PBEsol predicts that C1 N2 Ti2 Zr1 [P3m1] has a volume of the unit cell (6 atoms) of 62.43 Å³.
r2SCAN predicts that Mo1 Ni1 W2 [P4/mmm] has a cell volume of 57.86 Å³ and a number of atoms in the cell of 4.
r2SCAN+rVV10 gives Cs1 S5 Se4 [P-1] a unit cell volume of 578.0 Å³ and a number of formula units Z of 2.
PBEsol gives Na2TeCl2Br4 [I4/m] a cell volume of 539.5 Å³, a number of formula units Z of 2 and a volume per atom of 29.97 Å³.
r2SCAN+rVV10 gives V2MoSe6 [P-1] a volume of the conventional unit cell (18 atoms) of 366.9 Å³.
r2SCAN gives Bi1 Na1 S2 [C2/c] a unit cell volume of 388.2 Å³, a number of formula units Z of 4 and a volume per atom of 24.26 Å³.
r2SCAN gives Bi2 Cu1 F8 [C2/m] a unit cell volume (Z = 2) of 312.1 Å³.
PBE predicts that Y2GaN3 [Cm] has a unit cell volume (Z = 4) of 381.8 Å³.
SevenNet-0 (machine-learned potential) predicts that As2 Ga3 Sb1 [Cm] has a unit-cell volume of 615.4 Å³, a number of atoms in the cell of 24 and a volume per atom of 25.64 Å³.
r2SCAN+rVV10 predicts that C12H19N5O2 [P-1] has a unit cell volume of 592.8 Å³, a number of atoms in the cell of 76 and a volume per atom of 7.800 Å³.
optB88-vdW predicts that hexagonal WSi2 [P6222] has a unit cell volume of 124.1 Å³ and a number of formula units Z of 3.
optB88-vdW gives Ce1 P2 S7 Tl2 [P21/c] a unit-cell volume of 1228 Å³ and a number of formula units Z of 4.